Computed values

Q: What does r²SCAN with HSE06 band edges give for Ptᵢ in alpha-quartz silica (remark: further charges may be stable)?
A: The number of unpaired electrons in the +2 charge state is 0.00, the number of unpaired electrons in the +1 charge state is 1, the number of unpaired electrons in the 0 charge state is 0.00 and the number of unpaired electrons in the -2 charge state is 0.00.

Task: estimate the HSE12 result for Sc₃GeSe₂ in Immm.
Answer: lowest ω_opt(Γ) (< 0 if imaginary) 110.1 cm-1

Q: What does DFT-r2SCAN give for Rb(HF)(H₂PO₄) in Pna2₁?
A: The Raman shift Δν̃ of the most intense peak is 2607 cm-1, the percentage contribution of the strongest mode to the total integrated Raman intensity is 18, the absolute Raman scattering efficiency of the strongest line is 35 ×10⁻⁹ per cm per sr, the Raman efficiency (total) is 190 ×10⁻⁹ per cm per sr and the isotropic average of the electronic dielectric tensor is 2.15.

Task: estimate the r²SCAN+rVV10 result for Ag2HgICl3 in Cm.
Answer: ΔHf -0.61 eV per atom

Q: What does r²SCAN+rVV10 give for Y₆Se₃S₂ in R3̄m?
A: The ε2^inter(0.5 eV) is 132, the ε2^inter(0.75 eV) is 38, the ε2^inter(1 eV) is 33, the ε2^inter(1.25 eV) is 19, the ε2^inter(1.5 eV) is 13 and the ε2^inter(2 eV) is 5.3.

Q: What does DFT-r2SCAN give for Ag₂Te₂Se in C2/m?
A: The θD^el is 126.2 K.

Task: estimate the r²SCAN+rVV10 result for Sr₉Sb₃N₂ in P3̄m1.
Answer: real part of the dielectric function at 633 nm 5.0 and Im(ε) at 633 nm 1.5

Task: estimate the DFT-r2SCAN result for MnTa4Se8 in F-43m.
Answer: E above hull 55 meV atom⁻¹, cohesive energy 5.16 eV per atom, crystal density 8.11 g cm⁻³ and formation energy with SOC -0.907 eV per atom

Task: estimate the r²SCAN+rVV10 with HSE06 band edges result for Se vacancy in zinc-blende MgSe in F-43m (in the growth that favours it most).
Answer: formation energy at the VBM for charge state +2 -2.23 eV, formation energy at the VBM for charge state +1 -0.31 eV, formation energy at the VBM for charge state 0 1.67 eV and formation energy at the VBM for charge state -1 5.48 eV

Q: What does r²SCAN+rVV10 give for RbKSn₂Bi₂ in P3m1?
A: The E above hull is 0.0 meV atom⁻¹, the cohesive energy is 2.65 eV per atom, the crystal density is 5.55 g cm⁻³ and the formation energy with SOC is -0.338 eV per atom.

Task: estimate the N12 result for K₆OTe₂ in Fm3̄m.
Answer: lowest ω_opt(Γ) (< 0 if imaginary) 37.35 cm-1 and linear birefringence (e-ray index minus o-ray index) 0.000

Task: estimate the r²SCAN+rVV10 result for La7BCl12 in R-3.
Answer: site-projected magnetic moment of B -0.08 Bohr magnetons

Task: estimate the r²SCAN+rVV10 result for potassium tetrathiophosphate in Pnma (T = 300 K).
Answer: lattice contribution to the thermal conductivity 0.61 W/mK, monoisotopic lattice thermal conductivity 0.61 W/mK, polycrystalline lattice thermal conductivity (100 nm grain size) 0.56 W/mK, lattice component of thermal diffusivity 0.43 mm²/s, isochoric heat capacity per unit volume 1.41 MJ/(m³ K) and mode-heat-capacity-weighted average anharmonic linewidth as a percentage of frequency 5.1

Q: What does DFT-r2SCAN give for SrYAgSe₂S in Cmcm?
A: The modulus of rigidity is 28.1 GPa, the Young's modulus is 71.6 GPa, the Poisson ratio (ν) is 0.28, the crystal density is 5.33 g cm⁻³, the modulus of hydrostatic compression is 53.2 GPa and the A^U is 0.40.

Task: estimate the DFT-r2SCAN result for Y₂CuInS₄ in Cmcm.
Answer: Y phonon band center 144 cm-1, Cu phonon band center 118 cm-1, In phonon band center 50 cm-1 and S phonon band center 224 cm-1

Task: estimate the DFT-PBEsol result for NaCl-type dysprosium phosphide.
Answer: mean atomic volume 21.9 Å^3/atom